Calculated properties

| crystal | symmetry | system | method | result |
|---|---|---|---|---|
| Cu$_2$MgSiSe$_2$S$_2$ | Fmm2, No. 42 | point defect N$_\text{S}$ | r2SCAN with HSE06 band edges | acceptor ionization energy (−/0) 0.14 eV; transition level ε(−/0) measured down from the CBM 2.27 eV |
| Hf$_3$VS$_2$Se$_6$ | Cm, No. 8 | nanosheet, 1 layer | rVV10 | cleavage energy E$_{cl}$ 0.40 J/m² |